{"compound": "KBiTe2", "space_group": "R-3m", "method": "r2SCAN", "unit cell volume (hexagonal axes, Z = 3) [Å³]": 446.9, "volume per atom [Å³]": 37.24}
{"compound": "Zr3PtNiCuAl3", "space_group": "P-6", "method": "MACE-MPA-0 (machine-learned potential)", "unit cell volume (9 atoms) [Å³]": 151.7}
{"compound": "Sc2BC2", "space_group": "I4/mmm", "method": "optB86b-vdW", "volume of the unit cell [Å³]": 116.9, "number of atoms in the cell": 10, "volume per atom [Å³]": 11.69}
{"compound": "SrAuP", "space_group": "P63/mmc", "method": "vdW-DF3-opt2", "unit-cell volume (6 atoms) [Å³]": 137.4}
{"compound": "Cd4LaLi", "space_group": "Pmma", "method": "PET-OMAD-S (machine-learned potential)", "conventional cell volume (Z = 2) [Å³]": 268.0}
{"compound": "ZrTiB4", "space_group": "P6/mmm", "method": "r2SCAN+rVV10", "volume of the conventional unit cell [Å³]": 56.16, "number of formula units Z": 1, "volume per atom [Å³]": 9.360}
{"compound": "Ta2FeMo2Ni", "space_group": "C2/m", "method": "PBEsol", "unit cell volume (12 atoms) [Å³]": 173.8}
{"compound": "ordered VSe1.5Te0.5", "space_group": "R3m", "method": "r2SCAN+rVV10", "cell volume V (hexagonal axes) [Å³]": 390.7, "number of atoms in the cell": 18}
{"compound": "VAgAl2", "space_group": "P4/mmm", "method": "PET-OMat-S (machine-learned potential)", "unit cell volume (Z = 1) [Å³]": 61.73}
{"compound": "TbPd5In4", "space_group": "R-3m", "method": "PBE", "unit-cell volume (hexagonal axes) [Å³]": 562.2, "number of atoms in the cell": 30, "volume per atom [Å³]": 18.74}
{"compound": "InGaP2", "space_group": "P3m1", "method": "MACE-MPA-0 (machine-learned potential)", "cell volume V [Å³]": 95.35, "number of formula units Z": 1}
{"compound": "PdIn2", "space_group": "I4/mcm", "method": "r2SCAN", "volume of the unit cell [Å³]": 246.3, "number of formula units Z": 4, "volume per atom [Å³]": 20.53}
{"compound": "weberite-type La3TaO7", "space_group": "Cmcm", "method": "r2SCAN", "unit-cell volume (44 atoms) [Å³]": 660.0}
{"compound": "ordered Sc0.6In0.4N", "space_group": "C2/m", "method": "r2SCAN", "volume of the conventional unit cell (20 atoms) [Å³]": 239.2}
{"compound": "FeSbO4", "space_group": "I41md", "method": "HSE06", "unit cell volume (24 atoms) [Å³]": 263.8}
{"compound": "CdSb32O47", "space_group": "P1", "method": "r2SCANh", "unit cell volume (80 atoms) [Å³]": 1418}
{"compound": "AgHg8Zn7O16", "space_group": "P-1", "method": "r2SCANh", "conventional cell volume (Z = 1) [Å³]": 431.7}
{"compound": "orthorhombic BaSi2", "space_group": "Pnma", "method": "r2SCAN", "conventional cell volume (Z = 8) [Å³]": 706.6, "volume per atom [Å³]": 29.44}
{"compound": "BaPtPdAl2", "space_group": "Cmme", "method": "r2SCAN", "volume of the unit cell (20 atoms) [Å³]": 422.1}
{"compound": "Pt2Nb7N6", "space_group": "R3m", "method": "r2SCAN", "unit-cell volume (hexagonal axes) [Å³]": 538.6, "number of atoms in the cell": 45}
{"compound": "Ir2CuB", "space_group": "P63/mmc", "method": "r2SCAN", "unit cell volume (8 atoms) [Å³]": 95.28, "volume per atom [Å³]": 11.91}
{"compound": "Ba4CoS5", "space_group": "P21/m", "method": "r2SCAN", "conventional cell volume (20 atoms) [Å³]": 584.2}
{"compound": "Mg2SiGeO6", "space_group": "Cm", "method": "PBEsol", "unit cell volume [Å³]": 193.3, "number of formula units Z": 2}
{"compound": "AlBP2", "space_group": "P3m1", "method": "PET-OMat-S (machine-learned potential)", "unit cell volume [Å³]": 64.58, "number of formula units Z": 1}